DFT results

When Sn3Ge4SiC2 [#8] is calculated with MACE-MPA-0 (machine-learned potential), the unit-cell volume (20 atoms) is 417.6 Å³ and the volume per atom is 20.88 Å³.